{"compound": "KPbIF₂", "space_group": "I4mm", "system": "compare: structure", "method": "PBEsol against the same structure", "PBEsol energy relative to the lower-energy structure in its trial report [meV/atom]": 4}